Task: estimate the DD-RSH-CAM result for Ca3Zn3BiAs2H3 (R3).
Answer: theoretical minimum direct band gap 2.230 eV

When Si (Fd-3m) is measured, the smallest direct gap is 3.5 eV (single crystal, approximate).
Q: What does HISS give for Si (P21/m)?
A: The theoretical minimum direct band gap is 1.035 eV.